DFT results

GeI2 (germanium(II) iodide) in No. 186 by r2SCAN+rVV10 -> B/G 1.77, speed of longitudinal sound waves 2.50 km/s, transverse speed of sound 1.42 km/s, vm 1.58 km/s, θD 143 K, minimum lattice thermal conductivity κ_min 0.27 W/(m K)
Ca2LaGa6 in No. 191 by r2SCAN meta-GGA -> absolute value of the nuclear quadrupole coupling constant of gallium 12.1 MHz, highest Ga NQR frequency 6.88 MHz
RbNbNiS3 in No. 11 by r2SCAN meta-GGA -> average QTAIM atomic volume of Rb 26.3 Å3, average QTAIM atomic volume of Ni 11.6 Å3, average QTAIM atomic volume of Nb 12.3 Å3, average QTAIM atomic volume of S 25.8 Å3
CaPt2Ge2 in No. 12 by r2SCAN meta-GGA -> bare conduction-electron plasma energy Ep 4.69 eV, smallest eigenvalue of the unscreened plasma frequency tensor 3.79 eV, energy of the lowest plasmon mode 14.45 eV, opaque-surface solar absorptance α_sol 47 %, daylight transmission at 10 nm thickness 32 %, width of the hyperbolic region 0.00 eV
Pt2NiSi3 in No. 160, (11-20) plane strained biaxially by -3% by SOGGA -> density of states within about 0.2 eV of the Fermi energy 0.438 states/eV per atom
InVCl4 in C2/c by r2SCAN+U+rVV10 -> me* 2.90 m₀
Mo3ReS4Se4 in No. 156, substitutional Te on the Se site (TeSe) (site 3 of 4), 1 out of 12 by HSE06+D3(BJ) -> density of states within about 0.4 eV of the Fermi energy 0.219 states/eV per atom
Ba2MgGa3Al4 in No. 115 by r2SCAN meta-GGA -> elastic shear modulus 39.1 GPa, Young's modulus (Y) 93.5 GPa, transverse contraction ratio 0.20, ρ 4.36 g cm⁻³, bulk modulus of elasticity 51.3 GPa, universal anisotropy 0.22